Q: What does r2SCAN give for CrMnAs (F-43m)?
A: The real part ε1 of the complex permittivity for 633 nm light is 8.2 and the imaginary permittivity ε″ at 633 nm is 9.4.

Task: estimate the r2SCAN result for Ca3Ga3NbSi2O14 (P321).
Answer: dominant Raman mode frequency 622 cm-1, percent area of the most intense Raman band 23, scattering efficiency per unit path length and solid angle of the strongest Raman peak 51 ×10⁻⁹ per cm per sr, Raman scattering efficiency dS/dΩ summed over all modes 220 ×10⁻⁹ per cm per sr and mean optical dielectric constant 3.36

Q: What does r2SCAN+rVV10 with HSE06 band edges give for Ge vacancy in GeP2 (Pbam) (site 4h at 0.2 0.77 0.5, in the growth that favours it most) (remark: further charges may be stable)?
A: The charge-state +1 formation energy (EF at the VB maximum) is 1.25 eV, the charge-state 0 formation energy (EF at the VB maximum) is 1.08 eV, the charge-state -1 formation energy (EF at the VB maximum) is 2.41 eV and the charge-state -2 formation energy (EF at the VB maximum) is 4.40 eV.

Task: estimate the r2SCAN result for Ca2Au3In4Si2 (Cmmm).
Answer: gold 5d occupation number per atom 9.6, occupied Au 5d band centre relative to EF -5.32 eV, indium 5s occupation number per atom 1.2, occupied In 5s band centre relative to EF -5.75 eV, indium 5p occupation number per atom 2.2 and occupied In 5p band centre relative to EF -3.47 eV

Q: What does r2SCAN+rVV10 give for MnGa2Te3S (P1)?
A: The mean Mn on-site force constant is 94 N/m, the mean Ga on-site force constant is 136 N/m, the mean Te on-site force constant is 112 N/m and the mean S on-site force constant is 124 N/m.

Q: What does r2SCAN give for Ca3Ag7Ge4 (C2/m)?
A: The resistivity × MFP, worst axis is 36.9 ×10⁻¹⁶ Ω m².

Q: What does r2SCAN give for NbVAs (Pnma)?
A: The orbital-resolved DOS at EF for Nb 4d (eV⁻¹ per Nb atom) is 0.75, the orbital-resolved DOS at EF for V 3d (eV⁻¹ per V atom) is 1.00, the orbital-resolved DOS at EF for As 4s (eV⁻¹ per As atom) is 0.012 and the orbital-resolved DOS at EF for As 4p (eV⁻¹ per As atom) is 0.076.

Q: What does r2SCAN give for Co2AuGe4 (R-3m)?
A: The optical reflectivity R at 450 nm is 51 %, the optical reflectivity R at 550 nm is 50 %, the optical reflectivity R at 633 nm is 52 % and the optical reflectivity R at 650 nm is 53 %.

Q: What does r2SCAN give for BeInF5 (C2/c)?
A: The energy above the hull (EAH) is 12 meV per atom, the energy of cohesion is 4.60 eV per atom and the ρ is 3.85 g/cc.

Task: estimate the r2SCAN+rVV10 result for C10H8N2O4 (P21).
Answer: nitrogen 2p occupation number per atom 2.7 and barycentre of the filled part of the N 2p band referenced to the valence band edge Ev -6.44 eV

Q: What does r2SCAN+rVV10 give for C12H8FN2O2V (P-1)?
A: The calculated direct band gap is 2.88 eV.

Q: What does r2SCAN give for ScMgTl2 (P4/mmm)?
A: The real part ε1 of the complex permittivity for 633 nm light is -14 and the imaginary permittivity ε″ at 633 nm is 23.